Calculated properties

compound	symmetry	method	result
VMoRh	P4/nmm	r2SCAN meta-GGA	Drude plasma energy ħΩ_p 4.63 eV; square root of the mean-square Fermi velocity 4.70 ×10⁵ m/s; figure of merit ρ_0λ 11.5 ×10⁻¹⁶ Ω m²; lowest free-carrier plasma energy 3.11 eV; maximum plasma energy ħω_p 5.23 eV; resistivity × MFP along the best axis 8.87 ×10⁻¹⁶ Ω m²
Zr4RuPd	Cmmm	r2SCAN meta-GGA	Drude plasma energy ħΩ_p 3.71 eV; square root of the mean-square Fermi velocity 3.77 ×10⁵ m/s; figure of merit ρ_0λ 14.7 ×10⁻¹⁶ Ω m²; lowest free-carrier plasma energy 2.99 eV; maximum plasma energy ħω_p 4.22 eV; resistivity × MFP along the best axis 11.2 ×10⁻¹⁶ Ω m²
Zr3Cu3Al2	P6_3/mcm	r2SCAN meta-GGA	Drude plasma energy ħΩ_p 2.48 eV; square root of the mean-square Fermi velocity 2.32 ×10⁵ m/s; figure of merit ρ_0λ 21.0 ×10⁻¹⁶ Ω m²; lowest free-carrier plasma energy 2.07 eV; maximum plasma energy ħω_p 3.13 eV; resistivity × MFP along the best axis 14.7 ×10⁻¹⁶ Ω m²
Ba2LaRh	R3m	r2SCAN meta-GGA	Drude plasma energy ħΩ_p 1.80 eV; square root of the mean-square Fermi velocity 3.30 ×10⁵ m/s; lowest free-carrier plasma energy 1.75 eV; maximum plasma energy ħω_p 1.83 eV